DFT results

When tetragonal VMo7 (space group No. 123) is calculated with DFT (r2SCAN), the convex hull distance ΔE_hull is 1 meV atom⁻¹, the cohesive energy of the solid is 5.57 eV atom⁻¹, the electronic DOS g(EF) is 0.48 per eV per atom, the γ_bare is 8.96 mJ/(mol K²) and the crystal density is 9.78 g cm⁻³.